Computed values

We ran r2SCAN with the coupling to phonons on trigonal Dy₃P₂Se (P3̄m1) and found that its linear specific heat coefficient at the r2SCAN level is 3.31 mJ/(mol K²).
When cubic FeRh₂Ge (iron rhodium germanide) (Fm3̄m) is calculated with PBEsol+DMFT, the largest paramagnetic-state d-shell local moment at long times is 2.843 Bohr magnetons and the instantaneous d-shell moment (maximum over sites) is 2.972 Bohr magnetons.
When hexagonal BaPd₃Pt₂ intermetallic (P6/mmm) is calculated with r²SCAN, the DOS(EF) is 0.80 per eV per atom.
We ran r2SCAN+U on orthorhombic CaMg₁₄VO₁₆ (calcium magnesium vanadium oxide) (Pmmm) and found that its energy above the convex hull is 46 meV/atom and its density ρ is 3.68 g cm⁻³.